First-principles data

Mg₃Ti₂Al₁₈ (Fd3̄m)
functional: r²SCAN
average Bader volume of Mg: 7.3 Å3
average Bader volume of Ti: 11.4 Å3
average Bader volume of Al: 19.4 Å3

La3Au8Sn3 (Immm)
functional: r²SCAN
average Bader volume of La: 22.3 Å3
average Bader volume of Au: 23.7 Å3
average Bader volume of Sn: 22.5 Å3

Ba₂SrWO₆ (I4/m)
functional: r²SCAN
average Bader volume of Ba: 23.9 Å3
average Bader volume of Sr: 15.4 Å3
average Bader volume of W: 8.5 Å3
average Bader volume of O: 14.4 Å3

ordered Sr₀.₇₅Ca₀.₂₅F₂ (I4/mmm)
functional: r²SCAN
average Bader volume of Sr: 16.2 Å3
average Bader volume of Ca: 11.8 Å3
average Bader volume of F: 15.5 Å3

Nb₆PdPt (I4/mmm)
functional: r²SCAN
average Bader volume of Nb: 16.1 Å3
average Bader volume of Pd: 19.2 Å3
average Bader volume of Pt: 22.5 Å3

Zr2NiP (P21/m)
functional: r²SCAN
average Bader volume of Zr: 14.6 Å3
average Bader volume of Ni: 17.5 Å3
average Bader volume of P: 20.0 Å3

A15 Ti₃Pt
functional: r²SCAN
average Bader volume of Ti: 12.0 Å3
average Bader volume of Pt: 27.8 Å3

In2Ga6Sn (P-3m1)
functional: r²SCAN
average Bader volume of In: 25.1 Å3
average Bader volume of Ga: 19.6 Å3
average Bader volume of Sn: 25.8 Å3

CaPd₄InSn₂ (R3̄m)
functional: r²SCAN
average Bader volume of Ca: 12.4 Å3
average Bader volume of Pd: 20.0 Å3
average Bader volume of In: 15.6 Å3
average Bader volume of Sn: 20.5 Å3

VTe₄At (P1̄)
functional: r2SCAN+rVV10
average Bader volume of V: 11.0 Å3
average Bader volume of Te: 35.6 Å3
average Bader volume of At: 46.4 Å3

K₂CeO₃ (C2/m)
functional: r²SCAN
average Bader volume of K: 19.3 Å3
average Bader volume of Ce: 16.4 Å3
average Bader volume of O: 16.7 Å3

YPd₈Ga₄ (I4/mmm)
functional: r²SCAN
average Bader volume of Y: 14.7 Å3
average Bader volume of Pd: 17.7 Å3
average Bader volume of Ga: 12.2 Å3

MgV₂Pd₉ (P4/mmm)
functional: r²SCAN
average Bader volume of Mg: 5.5 Å3
average Bader volume of V: 10.0 Å3
average Bader volume of Pd: 16.8 Å3

C₁₇H₁₉NO₂ (P2₁)
functional: r2SCAN+rVV10
average Bader volume of C: 9.1 Å3
average Bader volume of H: 6.4 Å3
average Bader volume of O: 16.2 Å3
average Bader volume of N: 14.3 Å3

Ca₆Au₅Sb (Immm)
functional: r²SCAN
average Bader volume of Ca: 14.0 Å3
average Bader volume of Au: 33.8 Å3
average Bader volume of Sb: 39.9 Å3

BiScS₂ (P1)
functional: r2SCAN+rVV10
average Bader volume of Bi: 33.1 Å3
average Bader volume of Sc: 10.1 Å3
average Bader volume of S: 28.6 Å3

BaC₂S₂O₆F₆ (C2/c)
functional: r2SCAN+rVV10
average Bader volume of Ba: 23.9 Å3
average Bader volume of C: 3.2 Å3
average Bader volume of S: 4.7 Å3
average Bader volume of O: 15.7 Å3
average Bader volume of F: 15.4 Å3

YI₃ (R3̄)
functional: r2SCAN+rVV10
average Bader volume of Y: 15.8 Å3
average Bader volume of I: 50.5 Å3

Nb₂MoMn (Pmma)
functional: r²SCAN
average Bader volume of Nb: 15.5 Å3
average Bader volume of Mo: 18.2 Å3
average Bader volume of Mn: 15.0 Å3

Yb₃P₂S₈ (P3̄m1)
functional: r2SCAN+rVV10
average Bader volume of Yb: 16.2 Å3
average Bader volume of P: 11.1 Å3
average Bader volume of S: 31.7 Å3

YScS3 (Pnma)
functional: r²SCAN
average Bader volume of Y: 14.7 Å3
average Bader volume of Sc: 9.8 Å3
average Bader volume of S: 27.3 Å3

NaPb₂RhO₆ (R3)
functional: r²SCAN
average Bader volume of Na: 7.5 Å3
average Bader volume of Pb: 16.1 Å3
average Bader volume of Rh: 11.2 Å3
average Bader volume of O: 13.3 Å3

MoIrPt2 (Pmm2)
functional: r²SCAN
average Bader volume of Mo: 12.3 Å3
average Bader volume of Ir: 15.7 Å3
average Bader volume of Pt: 15.9 Å3

Sc₂Mg₂PdPt₂Zn (P4̄m2)
functional: r²SCAN
average Bader volume of Sc: 10.4 Å3
average Bader volume of Mg: 5.6 Å3
average Bader volume of Pd: 23.1 Å3
average Bader volume of Pt: 29.8 Å3
average Bader volume of Zn: 20.1 Å3